DFT results

Compound  Space group  Theory  Remark  Result
Mg2Pd6P  Immm  DFT (r2SCAN)  elastically unstable  elastic constant (C44) -2.6 GPa; elastic constant (C55) -1.4 GPa; elastic constant (C66) 38.6 GPa
YMnInSe3  Cmcm  r2SCAN+rVV10  -  net magnetic moment 0.00 μB per atom